compound & symmetry & theory & superconducting gap variation over the Fermi surface (r2SCAN) [%] & r2SCAN superconducting coherence length in the clean limit [nm] & r2SCAN London penetration depth λ$_L$ in the clean limit [nm] & λ⟨ω²⟩ (r2SCAN) [meV²] & ω$_{log}$ (r2SCAN) [meV] \\
\hline
La3Ga & Pm-3m & r²SCAN & 15 & 4 & 101 & 153 & 5.1 \\